Y₂GeI₂ in R-3m | optB86b-vdW | volume of the conventional unit cell (hexagonal axes) 479.8 Å³ | number of formula units Z 3
In₃Cu₅O₄ in C2 | MACE-MPA-0 (machine-learned potential) | unit cell volume 394.7 Å³ | number of formula units Z 2